Simulation summary

| Crystal | Space group | Method | Remark | Result |
|---|---|---|---|---|
| ZrMnSi | Pnma | r2SCAN | - | unit cell volume (12 atoms) 194.8 Å³ |
| HfSi3O8 | C2/m | PBEsol | - | conventional cell volume 216.3 Å³; number of formula units Z 2 |
| Ga3Al2AsP4 | Imm2 | PBEsol | - | unit cell volume 414.6 Å³; number of formula units Z 2 |
| LaIn3 | Pm-3m | r2SCAN | - | cell volume V 108.3 Å³; number of atoms in the cell 4 |
| SrYPt2Ga2 | P-3m1 | r2SCAN | - | cell volume 131.8 Å³; number of atoms in the cell 6; volume per atom 21.97 Å³ |
| LaHgAl3 | I4mm | r2SCAN | - | unit cell volume (10 atoms) 218.1 Å³ |
| SrCu2O2 | I4_1/amd | rigid-ion Morse (force field) | doubtful: it relaxed to a cell whose proportions differ from the given one's by over 8% | cell volume V 273.3 Å³; number of formula units Z 4; volume per atom 13.67 Å³ |
| Rb2In2Br3F3 | R3m | PET-MAD-S 1.6 (machine-learned potential) | - | cell volume (hexagonal axes) 818.4 Å³; number of formula units Z 3; volume per atom 27.28 Å³ |
| Fe5Ni6Sn | C2/m | MACE-MPA-0 (machine-learned potential) | - | unit cell volume 289.2 Å³; number of atoms in the cell 24 |
| MgPbTi2O6 | I4mm | MACE-MPA-0 (machine-learned potential) | - | unit cell volume 279.2 Å³; number of formula units Z 2 |
| Cs2AgNbS4 | I-4 | r2SCAN+rVV10 | - | unit cell volume (16 atoms) 502.7 Å³ |
| HfSnGeS6 | P312 | r2SCAN+rVV10 | - | cell volume V (Z = 1) 200.6 Å³; volume per atom 22.29 Å³ |
| BN | F-43m | r2SCAN | - | unit cell volume (8 atoms) 47.12 Å³; volume per atom 5.890 Å³ |
| MgZnSSe | Cc | r2SCAN | - | volume of the conventional unit cell 363.6 Å³; number of atoms in the cell 16; volume per atom 22.73 Å³ |
| MnCl3 | R-3 | rev-vdW-DF2 | - | unit-cell volume (hexagonal axes) 538.9 Å³; number of formula units Z 6 |
| Ti2In | Cmcm | PBEsol | - | cell volume V 214.9 Å³; number of formula units Z 4; volume per atom 17.91 Å³ |